Simulation summary

formula & space group & case & functional & remark & result \\
\hline
MgPdPt2B & P4/mmm & - & r2SCAN & - & formation energy from the elements -0.5 eV/atom \\
EuPtSb & Pnma & - & r2SCAN & - & Eu 5d projected DOS at the Fermi level (states/eV per Eu atom) 0.31; Eu 4f projected DOS at the Fermi level (states/eV per Eu atom) 1.17; Pt 5d projected DOS at the Fermi level (states/eV per Pt atom) 0.29; Sb 5s projected DOS at the Fermi level (states/eV per Sb atom) 0.029; Sb 5p projected DOS at the Fermi level (states/eV per Sb atom) 0.38 \\
YZn2Sn & P4/mmm & - & r2SCAN & - & EFG Vzz (Sn) 19.9 ×10²¹ V/m²; quadrupole asymmetry parameter for tin 0.00 \\
BaSnAs & P4/nmm & - & r²SCAN+rVV10 & - & N(EF) including spin-orbit coupling 0.36 per eV per atom \\
PtGaCrO6 & P42nm & - & r2SCAN & - & magnetic moment 0.1 Bohr magnetons per atom \\
HgAlTeBr & P3m1 & - & HSE06 & - & theoretical energy band gap 2.7 eV \\
Hf3Pd12Ga & P4/mmm & - & r2SCAN & - & per-atom electron population of the occupied Hf(5d) states 2.7; occupied Hf 5d band centre relative to EF -3.38 eV; per-atom electron population of the occupied Pd(4d) states 9.3; occupied Pd 4d band centre relative to EF -3.21 eV; per-atom electron population of the occupied Ga(4s) states 1.3; occupied Ga 4s band centre relative to EF -6.25 eV \\
vacancy-ordered double perovskite Rb2TeBr6 & Fm-3m & - & r²SCAN+rVV10 & - & valence-band separation Ev1 − Ev2 0.47 eV \\
Ca2GeP2 & Cmc2_1 & - & HSE06 & - & theoretical energy band gap 0.6 eV \\
La2NiSi & P2_1/m & - & r2SCAN & - & bulk elastic modulus 66 GPa \\
AlPSe2S2 & C2 & - & r²SCAN+rVV10 & - & theoretical energy band gap 2.1 eV \\
BaP2 & P2_1/c & mobile electrons & HSE06 + SOC & - & Seebeck coefficient (1e+18 cm⁻³ doping, 300 K) -416 μV/K; Seebeck coefficient (1e+19 cm⁻³ doping, 300 K) -225 μV/K; Seebeck coefficient (1e+20 cm⁻³ doping, 300 K) -76 μV/K; Seebeck coefficient (1e+21 cm⁻³ doping, 300 K) -42 μV/K \\
InAl2N3 & I-4m2 & at 20 GPa & r2SCAN & - & relative change in volume ΔV/V0 -8.595 % \\
BaPdSeS & P2_1/m & - & PET-OMat-S+D3(BJ) (machine-learned potential) & - & Hill shear modulus 19.82 GPa; polycrystalline Young's modulus (Hill) 51.46 GPa; maximum zone-centre vibrational frequency of the computational cell 303.9 cm⁻¹; ΔH_mix relative to BaPdS2 (Cmcm) and BaPdSe2 (Cmcm) 2.678 meV atom⁻¹; Poisson's ratio (Voigt–Reuss–Hill average) 0.298; longitudinal sound velocity vl (polycrystalline) 3.511 km s⁻¹ \\
LaNiSiN & P4/nmm & - & r2SCAN & - & atomic volume 15 Å³/atom \\
FeB-type YNi & - & - & optB86b-vdW & - & formation energy from the elements -0.5 eV/atom \\
Pb7SnSe3Te5 & P1 & In substitutional on Pb (site 2 of 7), 1 in 14 & r2SCAN & - & theoretical widest gap in the density of states around EF 0.205 eV; theoretical ε(lowest unoccupied) − ε(highest occupied) 0.000 eV \\
Hf3TaV8 & P3m1 & - & r2SCAN & - & fractional change in magnetic moment per fractional change in volume 13.4; B 123 GPa \\
BP (110) [F-43m]/GaN (110) [F-43m] interface & - & - & r²SCAN+rVV10 & - & work of separation (WoS) 4.13 J/m²; minimum film–substrate interatomic distance 1.58 Å; interface dipole Δ 1.38 eV \\
Rh5Ge2As & Pbam & - & r2SCAN & - & CIELAB lightness L* 78; a* (CIELAB colour) -2; CIE 1976 b* coordinate 3; CIELAB chroma C* 4 \\
Na2SmBiS4 & P2/m & - & r2SCAN & - & atomic volume 24 Å³/atom \\
amorphous Si80La20 oxide & - & - & r2SCAN & a learned potential made the glass & E_form -3.072 eV/atom \\
V3Mo3Sn2 & R32 & 1 + 1 superlattice & r2SCAN & - & density of states within about 0.4 eV of the Fermi energy 0.534 states/eV per atom \\
CrCoPt2 & P4/mmm & - & HISS & doubtful: the cell isn't fully relaxed & magnetic moment 1.6 Bohr magnetons per atom \\